DFT results

| compound | space group | theory | result |
|---|---|---|---|
| PbSi₂CGe₂ | P3m1 | PET-OMat-S (machine-learned potential) | G_Hill 46.15 GPa; Hill Young's modulus EH 113.6 GPa; c11 142.5 GPa; c12 40.72 GPa; c13 27.57 GPa; c33 156.3 GPa |
| Sn₂TeSe₅S | Cm | rVV10 | G_Hill 15.02 GPa; Hill Young's modulus EH 38.97 GPa; max. Γ phonon freq. (computed cell) 251.2 cm^-1; mixing enthalpy with respect to P-31m Sn₂TeS₆ and P-31m Sn₂TeSe₆ 1.724 meV per atom; Poisson's ratio (Hill) 0.298 |